DFT results

rhombohedral ordered Ba3As0.5P1.5 in R3, no. 146 by r2SCAN+rVV10 -> number of electrons in occupied 3p states per P atom 5.0, P 3p-band center vs. VBM (occupied states) -0.63 eV
LaSb2P in Pm by r2SCAN+rVV10 -> number of electrons in occupied 5d states per La atom 2.0, number of electrons in occupied 4f states per La atom 0.2, mean energy of the filled lanthanum 4f states measured from the Fermi level -1.59 eV, number of electrons in occupied 5s states per Sb atom 1.6, mean energy of the filled antimony 5s states measured from the Fermi level -9.45 eV, number of electrons in occupied 5p states per Sb atom 3.2
RbTl2V3F12 in R-3m by r2SCAN+U -> number of electrons in occupied 3d states per V atom 2.9, V 3d-band center vs. VBM (occupied states) -2.64 eV, number of electrons in occupied 2p states per F atom 5.6, F 2p-band center vs. VBM (occupied states) -4.96 eV
rhombohedral Ca-Mg-Au-Sn compound CaMgAu4Sn2 in R-3m, no. 166 by DFT-r2SCAN -> number of electrons in occupied 5d states per Au atom 9.7, mean energy of the filled gold 5d states measured from the Fermi level -4.92 eV, number of electrons in occupied 5s states per Sn atom 1.7, mean energy of the filled tin 5s states measured from the Fermi level -7.45 eV, number of electrons in occupied 5p states per Sn atom 3.2, mean energy of the filled tin 5p states measured from the Fermi level -3.39 eV
monoclinic cerium praseodymium nitride (Ce5PrN6) in C2/m, no. 12 by DFT-r2SCAN -> number of electrons in occupied 2p states per N atom 3.9, mean energy of the filled nitrogen 2p states measured from the Fermi level -2.83 eV
monoclinic rubidium neodymium bismuth sulfide (Rb3NdBi2S6) in C2/m, no. 12 by r2SCAN+rVV10 -> number of electrons in occupied 4p states per Rb atom 6.0, Rb 4p-band center vs. VBM (occupied states) -10.32 eV, number of electrons in occupied 5d states per Nd atom 1.8, number of electrons in occupied 6s states per Bi atom 2.0, Bi 6s-band center vs. VBM (occupied states) -9.47 eV, number of electrons in occupied 6p states per Bi atom 2.1
K2BaCdBiSb in Pmc21 by r2SCAN+rVV10 -> number of electrons in occupied 6s states per Bi atom 1.8, Bi 6s-band center vs. VBM (occupied states) -9.97 eV, number of electrons in occupied 6p states per Bi atom 4.7, Bi 6p-band center vs. VBM (occupied states) -1.15 eV, number of electrons in occupied 5s states per Sb atom 1.8, Sb 5s-band center vs. VBM (occupied states) -8.21 eV
KBa2InI6 in R3 by r2SCAN+rVV10 -> number of electrons in occupied 3p states per K atom 6.0, K 3p-band center vs. VBM (occupied states) -13.32 eV, number of electrons in occupied 5p states per Ba atom 6.0, Ba 5p-band center vs. VBM (occupied states) -12.91 eV, number of electrons in occupied 5s states per In atom 2.0, In 5s-band center vs. VBM (occupied states) -2.43 eV
C26H26Br2O2P2 in P-1 by r2SCAN+rVV10 -> number of electrons in occupied 2p states per O atom 4.9, O 2p-band center vs. VBM (occupied states) -5.02 eV, number of electrons in occupied 4p states per Br atom 5.7, Br 4p-band center vs. VBM (occupied states) -0.29 eV
Sc8Co2Al in C2/m by DFT-r2SCAN -> number of electrons in occupied 3d states per Sc atom 1.9, mean energy of the filled scandium 3d states measured from the Fermi level -1.36 eV, number of electrons in occupied 3d states per Co atom 7.9, mean energy of the filled cobalt 3d states measured from the Fermi level -1.93 eV, number of electrons in occupied 3p states per Al atom 3.0, mean energy of the filled aluminum 3p states measured from the Fermi level -1.76 eV
monoclinic nickel iridium selenide (NiIrSe4) in P2/m, no. 10 by r2SCAN+rVV10 -> number of electrons in occupied 3d states per Ni atom 8.6, mean energy of the filled nickel 3d states measured from the Fermi level -2.42 eV, number of electrons in occupied 5d states per Ir atom 7.6, mean energy of the filled iridium 5d states measured from the Fermi level -2.90 eV, number of electrons in occupied 4p states per Se atom 4.3, mean energy of the filled selenium 4p states measured from the Fermi level -3.65 eV
tetragonal MnC4N6 (manganese dicyanamide) in P42/mnm, no. 136 by DFT-r2SCAN -> number of electrons in occupied 3d states per Mn atom 5.2, Mn 3d-band center vs. VBM (occupied states) -1.90 eV, number of electrons in occupied 2p states per C atom 1.8, C 2p-band center vs. VBM (occupied states) -5.19 eV, number of electrons in occupied 2p states per N atom 3.5, N 2p-band center vs. VBM (occupied states) -4.55 eV
monoclinic lanthanum zinc indium telluride (LaZnInTe3) in P21/m, no. 11 by r2SCAN+rVV10 -> number of electrons in occupied 5d states per La atom 1.9, number of electrons in occupied 4f states per La atom 0.2, La 4f-band center vs. VBM (occupied states) -1.40 eV, number of electrons in occupied 3d states per Zn atom 10, Zn 3d-band center vs. VBM (occupied states) -7.40 eV, number of electrons in occupied 5s states per In atom 1.9
rhombohedral lanthanum tin oxide (La3SnO6) in R-3, no. 148 by DFT-r2SCAN -> number of electrons in occupied 5p states per Sn atom 0.9, Sn 5p-band center vs. VBM (occupied states) -4.12 eV, number of electrons in occupied 2p states per O atom 4.8, O 2p-band center vs. VBM (occupied states) -2.79 eV
triclinic C12H11FeNO5S in P-1, no. 2 by r2SCAN+rVV10 -> number of electrons in occupied 2p states per N atom 3.6, N 2p-band center vs. VBM (occupied states) -5.70 eV, number of electrons in occupied 1s states per H atom 0.6, H 1s-band center vs. VBM (occupied states) -5.92 eV, number of electrons in occupied 3d states per Fe atom 6.8, Fe 3d-band center vs. VBM (occupied states) -1.54 eV
Sr6AuAs2N in P21/c by r2SCAN+rVV10 -> number of electrons in occupied 5d states per Au atom 9.9, mean energy of the filled gold 5d states measured from the Fermi level -4.84 eV, number of electrons in occupied 4s states per As atom 1.8, mean energy of the filled arsenic 4s states measured from the Fermi level -10.33 eV, number of electrons in occupied 4p states per As atom 4.9, mean energy of the filled arsenic 4p states measured from the Fermi level -2.24 eV
La2NpTaN6 in P21/c by DFT-r2SCAN -> number of electrons in occupied 5d states per La atom 1.3, La 5d-band center vs. VBM (occupied states) -2.79 eV, number of electrons in occupied 4f states per La atom 0.2, La 4f-band center vs. VBM (occupied states) -1.79 eV, number of electrons in occupied 6d states per Np atom 1.9, Np 6d-band center vs. VBM (occupied states) -3.53 eV
monoclinic SiTeI in C2/m, no. 12 by r2SCAN+rVV10 -> number of electrons in occupied 3p states per Si atom 2.5, number of electrons in occupied 5s states per Te atom 1.8, Te 5s-band center vs. VBM (occupied states) -10.81 eV, number of electrons in occupied 5p states per Te atom 4.2, Te 5p-band center vs. VBM (occupied states) -2.27 eV, number of electrons in occupied 5p states per I atom 5.1
monoclinic Ca2AlSbO6 in P21/c, no. 14 by DFT-r2SCAN -> number of electrons in occupied 3p states per Al atom 0.7, Al 3p-band center vs. VBM (occupied states) -3.86 eV, number of electrons in occupied 5s states per Sb atom 0.6, Sb 5s-band center vs. VBM (occupied states) -7.97 eV, number of electrons in occupied 5p states per Sb atom 1.1, Sb 5p-band center vs. VBM (occupied states) -4.64 eV
Cs2CaSnF6 in Fm-3m by DFT-r2SCAN -> number of electrons in occupied 5p states per Cs atom 5.9, Cs 5p-band center vs. VBM (occupied states) -7.43 eV, number of electrons in occupied 5s states per Sn atom 1.8, Sn 5s-band center vs. VBM (occupied states) -3.24 eV, number of electrons in occupied 5p states per Sn atom 0.7, Sn 5p-band center vs. VBM (occupied states) -4.66 eV
monoclinic Rb6Si2O7 in P21/c, no. 14 by DFT-r2SCAN -> number of electrons in occupied 4p states per Rb atom 5.9, Rb 4p-band center vs. VBM (occupied states) -9.98 eV, number of electrons in occupied 3p states per Si atom 1.0, Si 3p-band center vs. VBM (occupied states) -3.41 eV, number of electrons in occupied 2p states per O atom 5.3, O 2p-band center vs. VBM (occupied states) -1.74 eV
Hf3SnC2 MAX phase by DFT-r2SCAN -> number of electrons in occupied 5d states per Hf atom 2.9, number of electrons in occupied 5s states per Sn atom 1.4, mean energy of the filled tin 5s states measured from the Fermi level -7.92 eV, number of electrons in occupied 5p states per Sn atom 2.8, mean energy of the filled tin 5p states measured from the Fermi level -3.44 eV, number of electrons in occupied 2p states per C atom 3.3
La8Ag2Al in C2/m by DFT-r2SCAN -> number of electrons in occupied 5d states per La atom 2.3, mean energy of the filled lanthanum 5d states measured from the Fermi level -1.12 eV, number of electrons in occupied 4f states per La atom 0.1, mean energy of the filled lanthanum 4f states measured from the Fermi level -0.80 eV, number of electrons in occupied 4d states per Ag atom 9.7, mean energy of the filled silver 4d states measured from the Fermi level -5.14 eV
monoclinic Ga2Si2O7 in C2/m, no. 12 by DFT-r2SCAN -> number of electrons in occupied 2p states per O atom 5.1, O 2p-band center vs. VBM (occupied states) -2.57 eV
tetragonal Ca-Cu-Ag-Sn compound CaCuAgSn2 in I-4m2, no. 119 by DFT-r2SCAN -> number of electrons in occupied 5p states per Sn atom 3.4, mean energy of the filled tin 5p states measured from the Fermi level -2.62 eV
LiInSiF6 in P312 by DFT-r2SCAN -> number of electrons in occupied 5s states per In atom 1.9, In 5s-band center vs. VBM (occupied states) -0.74 eV, number of electrons in occupied 5p states per In atom 0.3, In 5p-band center vs. VBM (occupied states) -4.75 eV, number of electrons in occupied 3p states per Si atom 0.7, Si 3p-band center vs. VBM (occupied states) -6.56 eV
cubic potassium yttrium neptunium oxide (K2YNpO6) in Fm-3m, no. 225 by DFT-r2SCAN -> number of electrons in occupied 5f states per Np atom 3.5, Np 5f-band center vs. VBM (occupied states) -1.93 eV, number of electrons in occupied 2p states per O atom 4.7, O 2p-band center vs. VBM (occupied states) -1.72 eV
α-Ga4GeO8 in C2/m, no. 12 by DFT-r2SCAN -> number of electrons in occupied 4p states per Ge atom 0.9, Ge 4p-band center vs. VBM (occupied states) -4.37 eV, number of electrons in occupied 2p states per O atom 4.9, O 2p-band center vs. VBM (occupied states) -2.57 eV
YRh4Ga2Al in R-3m by DFT-r2SCAN -> number of electrons in occupied 4d states per Y atom 2.1, mean energy of the filled yttrium 4d states measured from the Fermi level -3.22 eV, number of electrons in occupied 4d states per Rh atom 8.4, mean energy of the filled rhodium 4d states measured from the Fermi level -2.85 eV, number of electrons in occupied 4s states per Ga atom 1.1, mean energy of the filled gallium 4s states measured from the Fermi level -7.55 eV
cubic Mg-Ti-Rh-Pt compound MgTiRhPt in F-43m, no. 216 by DFT-r2SCAN -> number of electrons in occupied 3d states per Ti atom 2.8, mean energy of the filled titanium 3d states measured from the Fermi level -2.94 eV, number of electrons in occupied 4d states per Rh atom 8.6, mean energy of the filled rhodium 4d states measured from the Fermi level -2.98 eV, number of electrons in occupied 5d states per Pt atom 9.1, mean energy of the filled platinum 5d states measured from the Fermi level -4.36 eV
hexagonal hafnium tungsten antimonide (Hf6WSb2) in P-62m, no. 189 by DFT-r2SCAN -> number of electrons in occupied 5d states per Hf atom 3.1, mean energy of the filled hafnium 5d states measured from the Fermi level -2.06 eV, number of electrons in occupied 5d states per W atom 5.1, mean energy of the filled tungsten 5d states measured from the Fermi level -2.22 eV, number of electrons in occupied 5s states per Sb atom 1.4, mean energy of the filled antimony 5s states measured from the Fermi level -10.58 eV
EuMnI4 in P2/m by r2SCAN+U+rVV10 -> number of electrons in occupied 5d states per Eu atom 1.4, number of electrons in occupied 4f states per Eu atom 7.0, Eu 4f-band center vs. VBM (occupied states) -0.12 eV, number of electrons in occupied 3d states per Mn atom 5.2, Mn 3d-band center vs. VBM (occupied states) -6.03 eV, number of electrons in occupied 5p states per I atom 5.4